Simulation summary

Q: What does PET-MAD-S 1.6+D3(BJ) (machine-learned potential) give for CuBiCl4 [C2/m]?
A: The unit cell volume is 298.7 Å³, the number of atoms in the cell is 12 and the volume per atom is 24.89 Å³.

Task: estimate the HSE06 result for CdYCu4 [No. 216].
Answer: unit cell volume 378.2 Å³, number of atoms in the cell 24 and volume per atom 15.76 Å³